Simulation summary

At the PBEsol level, IrCeSb [Pnma] shows a volume of the conventional unit cell of 256.1 Å³ and a number of atoms in the cell of 12.
According to PET-OMat-S (machine-learned potential), Er₄PSb₃ [Cmmm] has a unit-cell volume of 436.1 Å³ and a number of formula units Z of 2.
According to r²SCAN+rVV10, ZrScTlS₆ [C2/m] has a unit cell volume of 788.4 Å³, a number of formula units Z of 4 and a volume per atom of 21.90 Å³.
According to r²SCAN+U, InNiO₃ [Cmcm] has a unit cell volume of 224.6 Å³ and a number of formula units Z of 4.